First-principles data

Zn2GeSiAs4 (I-4)
functional: r²SCAN
electron–LO-phonon coupling constant α<sub>e</sub>: 0.085
polaron binding energy for electrons: 2.9 meV
conduction-band polaron mass: 0.18 m₀
hole Fröhlich coupling constant: 0.106
hole-polaron binding energy E<sub>b</sub>: 3.6 meV
average longitudinal optical (LO) phonon energy: 34 meV

SrAl2As2O7 (R32)
functional: r²SCAN
electron–LO-phonon coupling constant α<sub>e</sub>: 4.37
polaron binding energy for electrons: 243 meV
hole Fröhlich coupling constant: 10.5
average longitudinal optical (LO) phonon energy: 53 meV

GaPO<sub>3</sub>Se (P1)
functional: r²SCAN
electron–LO-phonon coupling constant α<sub>e</sub>: 1.49
polaron binding energy for electrons: 91 meV
conduction-band polaron mass: 0.62 m₀
hole Fröhlich coupling constant: 4.44
hole-polaron binding energy E<sub>b</sub>: 284 meV
effective mass of the hole polaron: 15 m₀

RhSiTe3 (R-3)
functional: r²SCAN+rVV10 and r²SCAN
electron–LO-phonon coupling constant α<sub>e</sub>: 0.037
polaron binding energy for electrons: 0.63 meV
conduction-band polaron mass: 0.30 m₀
hole Fröhlich coupling constant: 0.093
hole-polaron binding energy E<sub>b</sub>: 1.6 meV
effective mass of the hole polaron: 1.5 m₀

CuLaBaTe<sub>3</sub> (Cmcm)
functional: r²SCAN+rVV10 and r²SCAN
electron–LO-phonon coupling constant α<sub>e</sub>: 1.41
polaron binding energy for electrons: 24 meV
conduction-band polaron mass: 0.75 m₀
hole Fröhlich coupling constant: 1.37
hole-polaron binding energy E<sub>b</sub>: 23 meV
effective mass of the hole polaron: 0.69 m₀